{"compound": "In2PAs", "space_group": "P-6m2", "method": "PET-MAD-S 1.6 (machine-learned potential)", "total energy with respect to the P-3m1 configuration with 12% unlike-atom pairs [meV atom⁻¹]": 0.537}